Simulation summary

At the GGA-PBEsol level, a (001)-oriented surface of cadmium(II) oxide (space group Fm-3m) (21.2 Å film) shows a freestanding-film absorptance A(193 nm) of 27.86 %.